Computed values

| Crystal | Space group | Method | Result |
|---|---|---|---|
| rhombohedral PbSnSSe | R3m, no. 160 | r²SCAN | volume of the unit cell (hexagonal axes) 647.4 Å³; number of formula units Z 6 |
| orthorhombic AgMnRhO4 | Imma, no. 74 | PBE+U | volume of the unit cell 347.5 Å³; number of formula units Z 4; volume per atom 12.41 Å³ |
| orthorhombic CsNiPu2Se4 | Cmcm, no. 63 | r²SCAN+rVV10 | volume of the unit cell (32 atoms) 888.6 Å³ |
| trigonal Cu5Sn4Bi2 | P-3m1, no. 164 | r²SCAN+rVV10 | volume of the unit cell 223.2 Å³; number of formula units Z 1 |
| γ-cesium tin bromide | - | r²SCAN+rVV10 | volume of the unit cell 759.0 Å³; number of formula units Z 4; volume per atom 37.95 Å³ |
| orthorhombic CuSn3As4 | Pmn21, no. 31 | r²SCAN+rVV10 | volume of the unit cell 420.0 Å³; number of atoms in the cell 16 |
| monoclinic CdZn2Te3 | Cc, no. 9 | r²SCAN+rVV10 | volume of the unit cell 722.6 Å³; number of atoms in the cell 24 |
| orthorhombic Pt13Cu3 | Amm2, no. 38 | r²SCAN | volume of the unit cell 469.8 Å³; number of formula units Z 2 |